First-principles data

When lithium indate (LiInO2) (R-3m) is calculated with the study of doping limits (r²SCAN, against HSE06's band edges), the n-type Fermi-level pinning position below the conduction band edge is 0.34 eV, the p-type pinning energy relative to the VBM is 1.86 eV and the lower of the n-type and p-type doping limits is 0.34 eV. We ran the study of doping limits (r²SCAN+rVV10, against HSE06's band edges) on Mg4TeSe3 (R3m) and found that its n-type Fermi-level pinning position below the conduction band edge is -0.62 eV and its p-type pinning energy relative to the VBM is -0.07 eV. When CaMgS2 (R-3m) is calculated with the study of doping limits (r²SCAN+rVV10, against HSE06's band edges), the n-type Fermi-level pinning position below the conduction band edge is 0.16 eV, the p-type pinning energy relative to the VBM is -0.26 eV and the larger of the n-type and p-type doping limits is 0.16 eV. We ran the study of doping limits (r²SCAN, against HSE06's band edges) on MgSn2O3 (Pnma) and found that its n-type Fermi-level pinning position below the conduction band edge is 0.42 eV, its p-type pinning energy relative to the VBM is -0.11 eV and its lower of the n-type and p-type doping limits is -0.11 eV. We ran the study of doping limits (r²SCAN, against HSE06's band edges) on Na2PO3 (C2/m) and found that its n-type Fermi-level pinning position below the conduction band edge is 2.403 eV and its p-type pinning energy relative to the VBM is 2.42 eV. When Zn4TeSe3 (P-43m) is calculated with the study of doping limits (r²SCAN+rVV10, against HSE06's band edges), the n-type Fermi-level pinning position below the conduction band edge is -0.092 eV and the p-type pinning energy relative to the VBM is -0.36 eV. When GaSi3C3N (Pm) is calculated with the study of doping limits (r²SCAN, against HSE06's band edges), the n-type Fermi-level pinning position below the conduction band edge is 0.86 eV and the p-type pinning energy relative to the VBM is 1.59 eV. We ran the study of doping limits (r²SCAN+rVV10, against HSE06's band edges) on SrMg2As2 (P-3m1) and found that its n-type Fermi-level pinning position below the conduction band edge is -0.40 eV and its p-type pinning energy relative to the VBM is -0.24 eV. When B3As2P (Cc) is calculated with the study of doping limits (r²SCAN, against HSE06's band edges), the n-type Fermi-level pinning position below the conduction band edge is -0.33 eV and the p-type pinning energy relative to the VBM is -0.93 eV. We ran the study of doping limits (r²SCAN, against HSE06's band edges) on PbAs2O6 (P-31m) and found that its n-type Fermi-level pinning position below the conduction band edge is 1.03 eV and its p-type pinning energy relative to the VBM is 0.61 eV. When CaSn2O5 (Cmcm) is calculated with the study of doping limits (r²SCAN, against HSE06's band edges), the n-type Fermi-level pinning position below the conduction band edge is -1.08 eV and the p-type pinning energy relative to the VBM is 1.95 eV. We ran the study of doping limits (r²SCAN, against HSE06's band edges) on Cu6Zn3Sn3Se4S8 (Cm) and found that its n-type Fermi-level pinning position below the conduction band edge is 0.38 eV, its p-type pinning energy relative to the VBM is 0.06 eV and its larger of the n-type and p-type doping limits is 0.38 eV. When rhombohedral tetraaluminium tricarbide is calculated with the study of doping limits (r²SCAN+rVV10, against HSE06's band edges), the n-type Fermi-level pinning position below the conduction band edge is -0.18 eV and the p-type pinning energy relative to the VBM is 0.08 eV.